Calculated properties

HSE gives calcium ferrite-type CaAl2O4 a volume of the unit cell of 262.6 Å³ and a number of atoms in the cell of 28.
GGA-PBEsol predicts that InGaPSb in Pmm2 has a volume of the conventional unit cell of 214.2 Å³ and a number of formula units Z of 2.
r2SCAN+rVV10 gives Pt7AuSb16 in P-1 a volume of the conventional unit cell of 550.8 Å³ and a number of atoms in the cell of 24.
LDA predicts that Pt2CuAl3 in P-3m1 has a cell volume V of 81.48 Å³ and a number of atoms in the cell of 6.